Crystal	Method	Band gap of the r2SCAN run from which G0W0 starts [eV]
crednerite CuMnO2	DFT (r2SCAN)	0.84